DFT results

Task: estimate the r²SCAN result for Fe2Pr2O3Se2 (I4/mmm, No. 139).
Answer: total magnetic moment without the 4f contribution 0.00 μB per formula unit

Q: What does r²SCAN give for DyTiGe (P4/nmm)?
A: The total magnetic moment without the 4f contribution is 0.48 μB per formula unit, the non-4f contribution to the magnetisation is 0.090 T and the degree of spin polarisation at the Fermi energy in per cent (4f moments omitted) is -31.

Task: estimate the r²SCAN result for Co6HoGe6 (P6/mmm, No. 191).
Answer: total magnetic moment without the 4f contribution 0.00 μB per formula unit